First-principles data

cubic Pb2HfTiO6 in No. 225 was studied in r2SCAN, where its cell volume (40 atoms) equals 523.7 Å³ and its volume per atom equals 13.09 Å³.
BaSrTi2O6 in Fm-3m was studied in rSCAN, where its unit cell volume equals 493.7 Å³ and its number of atoms in the cell equals 40.